Simulation summary

According to r2SCAN meta-GGA, monoclinic Hf2ON2 in Cc, monoclinic has a principal EFG component Vzz at the O site of -2.10 ×10²¹ V/m², an oxygen electric field gradient (EFG) asymmetry parameter of 0.53, an absolute value of eQV_zz/h at the oxygen nucleus of 1.30 MHz and a highest-frequency O NQR line of 0.372 MHz.
According to r2SCAN+U, K2TlNi3F12 in R-3m has a principal EFG component Vzz at the Ni site of -2.32 ×10²¹ V/m², an absolute value of eQV_zz/h at the nickel nucleus of 9.10 MHz and a highest-frequency Ni NQR line of 4.64 MHz.
At the r2SCAN+rVV10 level, Sr4Rh2CuZn in P-6m2 shows a principal EFG component Vzz at the Cu site of 2.84 ×10²¹ V/m², a copper electric field gradient (EFG) asymmetry parameter of 0.00, an absolute value of eQV_zz/h at the copper nucleus of 15.1 MHz, a highest-frequency Cu NQR line of 7.55 MHz, a principal EFG component Vzz at the Zn site of 7.71 ×10²¹ V/m² and a zinc electric field gradient (EFG) asymmetry parameter of 0.00.
At the r2SCAN meta-GGA level, orthorhombic Ca2PO3N in Pnma, orthorhombic shows a principal EFG component Vzz at the P site of -5.28 ×10²¹ V/m², a phosphorus electric field gradient (EFG) asymmetry parameter of 0.19, a principal EFG component Vzz at the N site of 2.45 ×10²¹ V/m², a nitrogen electric field gradient (EFG) asymmetry parameter of 0.51, an absolute value of eQV_zz/h at the nitrogen nucleus of 1.21 MHz and a highest-frequency N NQR line of 1.06 MHz.
According to r2SCAN meta-GGA, hexagonal gold iridium sulfide AuIrS2 in P63/mmc, hexagonal has a principal EFG component Vzz at the S site of 2.11 ×10²¹ V/m², a sulfur electric field gradient (EFG) asymmetry parameter of 0.00, an absolute value of eQV_zz/h at the sulfur nucleus of 3.54 MHz and a highest-frequency S NQR line of 1.77 MHz.
At the r2SCAN+U level, triclinic thallium strontium plutonium oxide Tl2SrPu3O12 in P-1, triclinic shows a principal EFG component Vzz at the Tl site of -7.79 ×10²¹ V/m², a thallium electric field gradient (EFG) asymmetry parameter of 0.70, a principal EFG component Vzz at the Sr site of -2.95 ×10²¹ V/m², a strontium electric field gradient (EFG) asymmetry parameter of 0.84, an absolute value of eQV_zz/h at the strontium nucleus of 21.8 MHz and a highest-frequency Sr NQR line of 3.41 MHz.
According to r2SCAN meta-GGA, tetragonal Sc4ZnIn3 intermetallic in P4/mmm, tetragonal has a principal EFG component Vzz at the Zn site of 3.16 ×10²¹ V/m², a zinc electric field gradient (EFG) asymmetry parameter of 0.00, an absolute value of eQV_zz/h at the zinc nucleus of 9.31 MHz and a highest-frequency Zn NQR line of 2.79 MHz.
According to r2SCAN+rVV10, orthorhombic francium lithium tantalum sulfide Fr2LiTaS4 in Fddd, orthorhombic has a principal EFG component Vzz at the Fr site of 16.2 ×10²¹ V/m², a francium electric field gradient (EFG) asymmetry parameter of 0.85, a principal EFG component Vzz at the Li site of -0.04 ×10²¹ V/m², a lithium electric field gradient (EFG) asymmetry parameter of 0.52, an absolute value of eQV_zz/h at the lithium nucleus of 0.039 MHz and a highest-frequency Li NQR line of 0.020 MHz.